formula & space group & theory & remark & result \\
\hline
a-SiC (atomic ratio Si:C = 46:54, density 2.572 g/cm³) & - & r2SCAN+rVV10 & a learned potential made the glass; the glass is under strong stress; this method failed its lab check; its conductivities tend to be low & κ$_{AF}$ at 100 K 0.539 W m-1 K-1; κ$_{AF}$ at 150 K 0.849 W m-1 K-1; κ$_{AF}$ at 200 K 1.06 W m-1 K-1; κ$_{AF}$ at 250 K 1.21 W m-1 K-1; κ$_{AF}$ at 400 K 1.43 W m-1 K-1; κ$_{AF}$ at 500 K 1.49 W m-1 K-1 \\
CaBaTi2O6 & No. 38 & r2SCAN & doubtful & electron band mass 0.79 m₀ \\
MnN$_2$H$_4$ & P4$_2$/nmc & HSE06 & - & computed minimum direct band gap 3.49 eV \\
VMg$_3$Cs$_2$F$_{12}$ & C2/m & r2SCAN+U & - & computed E$_{gap}$ 1.52 eV \\